With PBEsol+DMFT, we obtain for TaNbP2 [Pc] a coefficient of the T-linear term in the electronic heat capacity of 0.280 mJ/(mol K²).